First-principles data

According to HSE06 + spin-orbit coupling, In0.75Al0.25As0.3125P0.125Sb0.5625/Hg0.3125Mg0.6875Se0.25Te0.75, strained to MgSe0.1875Te0.8125 (110) (remark: this method failed a lab check: barrier for electrons) has a ΔEc (Hg0.3125Mg0.6875Se0.25Te0.75 relative to In0.75Al0.25As0.3125P0.125Sb0.5625) of 0.523 eV.
At the rev-vdW-DF2 level, Sn2HfF8 in C2/m shows a harmonic mean of the directional hole effective masses of 1.134 m_e.
At the r2SCAN+rVV10 level, PbAuF5 in C2/c shows an in-plane effective electron mass m*e,∥ of 1.6 m_e, a density of states effective mass for electrons of 2.1 m_e, an effective density of states for electrons at room temperature of 7.5e+19 cm^-3, an energy separation to the next conduction band of 0.43 eV, a valence-band hole effective mass of 2.3 m_e and an in-plane hole effective mass m*h,∥ of 2.1 m_e.
According to r2SCAN+rVV10, NiSO3·5H2O in P1 has a theoretical band-gap energy of 2.7 eV.
According to r2SCAN, cesium niobate (CsNbO3) in R3m (constrained to the TlNbO3 lattice) has a lowest zone-centre optic mode frequency (negative when imaginary) of 176.8 1/cm.
At the DFT (r2SCAN) level, Mg3VS4 in Pm-3m (start: r²SCAN) shows a r2SCAN mean-field band gap underlying one-shot GW of 1.89 eV.
At the PBEsol level, ZrIrSb in F-43m shows a lowest zone-centre optic mode frequency (negative when imaginary) of 173.3 1/cm, a direction-averaged optical dielectric constant of 16.04, a zero-frequency electronic refractive index (directional average) of 4.005 and a Δn (ne − no) of 0.000.
According to r2SCAN, an Y3Co2Ge3(001) slab in Cmcm (terminated by Y over Co) has an electron work function of 2.8 eV.
According to r2SCAN, Co25Al4 in I-43m has a volume per atom of 11 Å^3/atom.
At the r2SCAN+rVV10 level, MoGeBi in P-4m2 shows a mass per unit volume of 9.81 g/cc, an E_compound − E_competing phases of 73 meV atom⁻¹, an E_coh per atom of 4.25 eV/atom and an electronic DOS g(EF) of 0.37 per eV per atom.
According to HSE06 + spin-orbit coupling, electrons in K3Nb3O6(BO3)2 in P31m has a Seebeck coefficient α for a doping density of 1e+18/cm³ at 600 K of -573 μV/K, a Seebeck coefficient α for a doping density of 1e+19/cm³ at 600 K of -377 μV/K, a Seebeck coefficient α for a doping density of 1e+20/cm³ at 600 K of -198 μV/K and a Seebeck coefficient α for a doping density of 1e+21/cm³ at 600 K of -81 μV/K.
According to r2SCAN, Au6Ga2Al in C2/m has an E_form of -0.2 eV/atom.